Calculated properties

At the r²SCAN on a learned potential's paths level, iron vacancy (V(Fe)) diffusion in tetragonal Fe4Ga (space group I4/m) (path: the easiest that leads in all three directions) shows a migration energy for three-dimensional diffusion of 0.82 eV.
According to r²SCAN + SOC, haydeeite (Cu3Mg(OH)6Cl2) has a spin part of the magnetisation of 0.18 T.
According to DFT (r2SCAN), LaAgSi2 (space group Cmcm) has an interband ε_2 averaged over 800–2500 nm of 31.
According to r²SCAN+rVV10, two-layer Ta2NiSe6 (remark: this method failed a lab check: work of separation) has a work of adhesion of 0.325 J m⁻².
According to hybrid DFT (HSE06), a defect pair of the oxygen vacancy and the hydrogen interstitial in hexagonal La2O3 has an ε(2-/3-) − E_v of 4.94 eV and an E_c − ε(2-/3-) of 0.37 eV.
According to r²SCAN + SOC, electron carriers in cubic La3Au3Bi4 (space group I-43d) (remark: The undoped crystal's own electrons and holes change the coefficient by 10 μV/K or more up to 10¹⁹ per cm³ at 600 K and up to 10²⁰ at 900 K, and the second set's often at heavier doping and lower temperature too. Those values hang on the gap, and on giving electrons and holes the same relaxation time. r2SCAN usually makes a gap too narrow. HSE06 gives these bands a gap of 0.49 eV) has a Seebeck coefficient S at T = 900 K and doping concentration 1e+18 cm⁻³ of -188 μV/K, a Seebeck coefficient S at T = 900 K and doping concentration 1e+19 cm⁻³ of -209 μV/K, a Seebeck coefficient S at T = 900 K and doping concentration 1e+20 cm⁻³ of -236 μV/K and a Seebeck coefficient S at T = 900 K and doping concentration 1e+21 cm⁻³ of -95 μV/K.
At the DFT (r2SCAN) level, tetragonal Sr2MgCu3Sb4 (space group P-4m2) shows an average atomic basin volume of strontium from Bader analysis of 20.1 Å³, an average atomic basin volume of magnesium from Bader analysis of 6.9 Å³, an average atomic basin volume of copper from Bader analysis of 17.5 Å³ and an average atomic basin volume of antimony from Bader analysis of 34.6 Å³.
According to DFT (r2SCAN), Fe2Ir (space group Cmcm) has a Re ε_r at 633 nm wavelength of 0.37 and an imaginary part of the relative permittivity at 633 nm of 21.
At the DFT (r2SCAN) level, orthorhombic ErMoB4 (space group Pbam) (remark: 4f levels left out) shows a calculated bandgap of 0.33 eV.
According to r²SCAN, with a core hole, monoclinic Mg4Mo2O9 (space group C2/c) has a mean O 1s BE (with core hole) of 530.19 eV and a site-to-site spread in O 1s binding energy (max − min) of 0.45 eV.
According to DFT (r2SCAN), Ag2ClF (space group Cmce) has a m*_h,a of 1.4 m0, a hole effective mass along c of 1.9 m0 and a hole mass along the b-axis of 7.2 m0.
At the r²SCAN + SOC level, monoclinic Cu2ZnSnSe3S (space group Cm) (remark: The undoped crystal's own electrons and holes change the coefficient by 10 μV/K or more up to 10¹⁹ per cm³ at 300 K, up to 10²⁰ at 600 K and up to 10²⁰ at 900 K, and the second set's often at heavier doping and lower temperature too. Those values, of which some even have their sign reversed, hang on the gap, and on giving electrons and holes the same relaxation time. r2SCAN usually makes a gap too narrow. HSE06 gives these bands a gap of 0.68 eV) shows a thermopower S (undoped, T = 300 K) of -75 μV/K, a thermopower S (undoped, T = 600 K) of -62 μV/K and a thermopower S (undoped, T = 900 K) of -60 μV/K.
At the DFT (PBEsol) level, Co2Pd2Pt (space group I4mm) shows a net magnetic moment μ of 0.86 Bohr magnetons per atom.
At the DFT (r2SCAN) level, B13N2 (space group R-3m) shows a ρλ along the worst axis of 184 ×10⁻¹⁶ Ω m².
According to MACE-MPA-0 (machine-learned potential), tetragonal Hf4NiAl (space group I422) (remark: without LO-TO splitting) has a highest-frequency Γ mode without LO–TO splitting of 274 1/cm.
At the hybrid DFT (HSE06) level, orthorhombic Hf3Cr2In3 (space group Immm) (spins antiparallel between neighbouring (010) planes) (remark: doubtful: it includes the strain energy of another functional's geometry) shows an energy referenced to the state obtained from a ferromagnetic (FM) initial guess of -483.3 meV per Cr atom.